Ca5TiSn4B10O30 [P-1, #2] / r2SCAN + SOC / r2SCAN gap with the coupling: 3.63 eV
RbBSe3 [P21/c, #14] / r2SCAN + SOC / r2SCAN gap with the coupling: 1.85 eV
Tl2Na2B10O17 [C2/c, #15] / r2SCAN + SOC / r2SCAN gap with the coupling: 4.34 eV
C3H10NO5P [P21/c, #14] / r2SCAN + SOC / r2SCAN gap with the coupling: 5.49 eV